DFT-r2SCAN run on yttrium scandium phosphide (YSc₂P₃) (space group Immm) finished: principal component of the electric field gradient at the yttrium site = -2.13 ×10²¹ V/m², Y quadrupolar asymmetry parameter ηQ = 0.06, principal component of the electric field gradient at the scandium site = 0.81 ×10²¹ V/m², Sc quadrupolar asymmetry parameter ηQ = 0.00, size of the Sc NMR quadrupolar coupling CQ = 4.31 MHz, highest nuclear quadrupole resonance frequency of scandium = 0.924 MHz
r²SCAN with HSE06 band edges run on pyroxene CaZnGe₂O₆, Ge monovacancy (V(Ge)) finished: E_ZPL (hole capture, initial charge -1) = 2.29 eV, reorganization energy for hole capture by the q = -1 defect = 1.31 eV, classical activation energy for non-radiative capture of a hole by the defect with charge -1 = 0.18 eV
DFT-r2SCAN run on Cd₃Hg₂STe₄ (010) (space group P1), 4.5 Å thick finished: surface electron affinity (EA) = 3.54 eV
r²SCAN+rVV10 run on C10H9ClN2O4 (space group Pc) finished: E_above_hull = 543 meV per atom, cohesive energy of the solid = 4.70 eV/atom, mass density = 1.67 g/cm^3
DFT-HSE06 run on chalcopyrite zinc silicon arsenide, As monovacancy (V(As)) finished: (0/1+) charge transition level above the VBM = 0.56 eV, (0/1+) charge transition level below the CBM = 1.20 eV, (1-/0) charge transition level above the VBM = 0.60 eV, (1-/0) charge transition level below the CBM = 1.17 eV, (2-/1-) charge transition level above the VBM = 1.56 eV, (2-/1-) charge transition level below the CBM = 0.20 eV
PET-OMat-S (machine-learned potential) run on intermetallic Ca₂Au₃InAl₄ (space group P4̄m2), neutral In on the Au site (In(Au)) (4-fold site), 30-atom cell, chemical potentials of the pure elements finished: E_f = 0.84 eV
anisotropic Eliashberg theory in r²SCAN run on intermetallic Sc₂Ni₃Be (space group P6₃/mmc) finished: Tc (anisotropic Eliashberg, r2SCAN, any SOC correction included) = 0.1 K
DFT-r2SCAN run on Mg2Pt3O8 (space group C2/m) finished: Pugh's ductility index (B/G) = 2.59, longitudinal elastic wave velocity (vl) = 4.99 km s⁻¹, transverse elastic wave velocity vt = 2.52 km s⁻¹, average sound speed v_avg = 2.82 km s⁻¹, Debye temperature = 371 K, minimal lattice thermal conductivity (k_min) = 1.1 W/(m·K)
DFT-PBEsol run on M-niobium pentoxide (space group I4/mmm) (remark: without LO-TO splitting) finished: highest optical phonon frequency at Γ = 999 cm^-1 [measured: Nb2O5 (H, P2/m): highest zone-centre phonon 995 cm⁻¹ (298 K)]
DFT-r2SCAN run on Co2Ni3Pd (space group R-3m) finished: formation energy from the elements = 0.04 eV/atom
DFT-r2SCAN run on Ni7AsP2 (space group I4/mmm) finished: CIELAB lightness = 78, color coordinate a* = -1, CIELAB yellow-blue coordinate b* = 7, C* (CIELAB color) = 7
DFT-PBEsol run on YTiHfIr2 (space group I-4m2) finished: in-plane ρλ product = 15.22 10⁻¹⁶ Ω m², ρλ along the c-axis = 16.99 10⁻¹⁶ Ω m², Poisson's ratio from the Hill-averaged bulk and shear moduli = 0.397, polycrystalline P-wave velocity = 4.132 km s⁻¹, vt (polycrystal) = 1.709 km s⁻¹, Debye characteristic temperature from elastic data = 212.0 K
the RPA on the volume (on r²SCAN's orbitals) run on Th4NSe3 (space group Cmmm) finished: volume in the random-phase approximation = 23.96 Å^3/atom
DFT-r2SCAN run on calcium magnesium sulfide (CaMgS₂) (space group Cmcm) finished: calculated minimum direct energy gap = 3.56 eV
SevenNet-l3i5 (machine-learned potential) run on Zr₂TiPd₃GeSi₂ (space group Imm2) finished: volume per atom = 18.6 Å^3/atom
DFT-r2SCAN run on intermetallic MnNi₆Zn₂ (space group Fmmm) finished: Js = 0.73 T, spin polarization at the Fermi level = -50 %